DFT results

InGa₅PAs₅ (Pm), Zn atom occupying a Ga lattice site (Zn_Ga) (site 4 of 5), on 1 of 10 sublattice sites by DFT-HSE06 => substitution energy 1.03 eV
IrSF (R3m) by DFT-HSE06 => computed least direct gap 3.30 eV, computed band gap with spin-orbit coupling 2.00 eV, computed least direct gap with spin-orbit coupling 2.67 eV
CuIn₂ (R3̄m) by DFT-r2SCAN (remark: without LO-TO splitting) => top optical phonon 161 cm⁻¹
FeAu₄ (I4/mmm) by DFT-r2SCAN => electrons per atom (filled shells, Fe 3d) 6.6, band centre from the Fermi level (filled shells, Fe 3d) -3.33 eV, electrons per atom (filled shells, Au 5d) 9.7, band centre from the Fermi level (filled shells, Au 5d) -4.51 eV
MgPt₂Ag (I4/mmm) by DFT-r2SCAN => mean Bader charge (Mg) 1.64 e, mean Bader charge (Pt) -0.81 e, mean Bader charge (Ag) -0.02 e
K4NpPu3S8 (R-3m) by r2SCAN+rVV10 => effective density of valence states at 300 K 5e+19 per cm³, distance to the next valence band of its spin 0.04 eV, distance to the valence top of the other spin 2.01 eV
Ge20Sb3I4 (Pm-3n) by r2SCAN+rVV10 => energy of formation -0.04 eV per atom
YHf₃N₄ (P6₃/mmc) by the RPA on the bulk modulus (on r2SCAN's orbitals) => bulk modulus by the RPA 252 GPa
Pd₃Se₂ (Cmcm) by DFT-r2SCAN => resistivity times mean free path along worst axis 23.0 ×10⁻¹⁶ Ω m²
Nb₄IrB₄ (Immm) by DFT-r2SCAN (remark: the magnetic order is undecided) => net moment 0.03 μB per atom
Cs₂Pm₂HfTe₆ (C2/m) by r2SCAN+rVV10 (remark: 4f levels left out) => energy above hull 28 meV/atom, density 5.50 g/cm³, formation energy with spin-orbit coupling -1.451 eV/atom
TbB₃O₆ (Pca2₁) by DFT-r2SCAN => density 5.65 g/cm³, energy above competing phases 39 meV/atom
antimony(0001)/1L WSi₂N₄ by r2SCAN+rVV10 with HSE06 band edges (remark: this method failed a lab check: a barrier's change between two contacts, against spectra) => electron barrier 1.233 eV, hole barrier 1.461 eV
HfZrNb2 (Cmm2) by DFT-r2SCAN => resistivity times mean free path along worst axis 13.1 ×10⁻¹⁶ Ω m²
LiPb2B5O10 (P21/m) by r2SCAN shifted to the HSE06 gap + SOC => onset of direct absorption at 1 per μm 4.87 eV, computed onset above band gap 0.41 eV, onset of direct absorption at 10 per μm 5.09 eV, direct absorption at 589 nm 0.00 per μm, efficiency of an ideal solar cell 0.5 μm thick by direct absorption 0.0 %
K₂ZrSnTe₄ (P2/m) by r2SCAN+rVV10 => states at the Fermi level 0.046 per eV per atom